Simulation summary

Crystal; Symmetry; System; Method; Lowest zone-centre optic mode frequency (negative when imaginary) [cm^-1]
cubic Cu2LaMg; #225; +3.6% biaxial strain parallel to (111); HSE12s; 54.46
monoclinic Sn2MoHfS8; #12; under an applied pressure of 2 GPa; r2SCAN; -57.76